DFT results

| Crystal | Space group | Case | Functional | Remark | Result | expt. |
|---|---|---|---|---|---|---|
| Co3Cu | P-6m2 | - | MACE-MPA-0 (machine-learned potential) | - | elastic tensor component C44 60.40 GPa; polycrystalline Poisson's ratio ν (Hill average) 0.311; longitudinal acoustic velocity (polycrystalline average) 5.573 km s⁻¹; polycrystalline transverse sound velocity 2.921 km s⁻¹; θD from elastic constants 434.9 K | - |
| O4PuRb2 | I4/mmm | - | DFT (r2SCAN) | - | E_form -2.46 eV/atom | - |
| MgAg5Zn | P4/mmm | neutral Zn-on-Ag antisite (11-fold site), 28-atom cell, from the pure elements | hybrid DFT (HSE06) | doubtful: it includes the strain energy of another functional's geometry | defect formation energy 0.06 eV | - |
| silver indium sulfide (AgInS2) | Pmn2_1 | (100) face, film thickness 10.3 Å | hybrid DFT (HSE06) | - | calculated energy band gap 1.75 eV | bulk AgInS2 (phase not stated): band gap = 1.87 eV (approximate) |